Cr4Ru (space group I4/m) (+2% biaxial strain in the (001) plane) was studied in DFT (r2SCAN), where its out-of-plane strain normal to (001) equals -1.481 %.